{"compound": "orthorhombic UNpReB6", "space_group": "Pbam", "method": "r2SCAN meta-GGA", "density [g/cm³]": 12.39, "energy above competing phases [meV/atom]": -13, "cohesive energy [eV/atom]": 6.67, "states at Fermi level [per eV per atom]": 0.40}
{"compound": "K2AuInSb2", "space_group": "Pmm2", "method": "HSEsol", "density [g/cm³]": 5.18}
{"compound": "hexagonal CaNi3B2", "space_group": "P6_222", "method": "DFT (PBE)", "density [g/cm³]": 6.00, "energy above competing phases [meV/atom]": 8, "cohesive energy [eV/atom]": 5.13, "states at Fermi level [per eV per atom]": 0.34}
{"compound": "tetragonal Rb2Ba(O2)2", "space_group": "I-42d", "method": "r2SCAN meta-GGA", "density [g/cm³]": 4.11, "energy above competing phases [meV/atom]": 9, "cohesive energy [eV/atom]": 3.66}